Computed values

[HSE06+D3] ordered W0.25Mo0.75S2 (Pmmn): unit cell volume = 400.3 Å³, number of atoms in the cell = 24
[r2SCANh] Ag24SbP7Se32 (Cm): unit cell volume = 3182 Å³, number of atoms in the cell = 128
[DFT-r2SCAN] Os2NbGa (Fm-3m): unit cell volume = 238.9 Å³, number of atoms in the cell = 16, volume per atom = 14.93 Å³
[r2SCAN+rVV10] potassium silver vanadium selenide KAg3VSe4 (P-43m): unit cell volume (Z = 1) = 253.9 Å³
[DFT-HSE06] BaSnIr2O6 (R-3): unit cell volume (hexagonal axes, Z = 3) = 474.9 Å³, volume per atom = 15.83 Å³
[DFT-PBE] RuCuNi (P3m1): unit cell volume = 37.31 Å³, number of atoms in the cell = 3
[r2SCAN0] hcp Cd: unit cell volume = 43.32 Å³, number of atoms in the cell = 2
[r2SCAN+D3(BJ)] AlGaS2F2 (Pm): unit cell volume (6 atoms) = 114.2 Å³
[r2SCAN+U] silver titanium oxide AgTiO2 (C2/m): unit cell volume = 1984 Å³, number of atoms in the cell = 160
[DFT-PBEsol] sodium chloride NaCl: unit cell volume = 176.6 Å³, number of atoms in the cell = 8, volume per atom = 22.08 Å³
[revTPSS] niobium iodide NbI5 (P-1): unit cell volume (12 atoms) = 499.7 Å³
[PET-MAD-S 1.6 (machine-learned potential)] Mg4Au3Ge (R-3m): unit cell volume (hexagonal axes, Z = 3) = 428.5 Å³, volume per atom = 17.85 Å³
[DFT (LDA)] cubic perovskite CsZnF3: unit cell volume = 70.62 Å³, number of atoms in the cell = 5
[DFT-PBEsol] strontium manganese rhodium arsenide SrMnRhAs2 (F222): unit cell volume = 379.8 Å³, number of atoms in the cell = 20
[DFT-PBEsol] ordered AlP0.6As0.4 (C2): unit cell volume (20 atoms) = 427.4 Å³, volume per atom = 21.37 Å³
[DFT-r2SCAN] magnesium indium ruthenium oxide Mg2InRuO6 (R3): unit cell volume (hexagonal axes, 30 atoms) = 328.2 Å³, volume per atom = 10.94 Å³